Simulation summary

InAlSe2 (Cc)
functional: DD-PBE0
calculated largest spacing between adjacent energy levels near the Fermi level: 1.125 eV
calculated occupied-unoccupied gap: 1.125 eV

SnGeSi10 (Pmm2), bismuth-for-tin substitution (BiSn), on 1 of 4 sublattice sites
functional: HSE06
calculated largest spacing between adjacent energy levels near the Fermi level: 0.703 eV
calculated occupied-unoccupied gap: 0.000 eV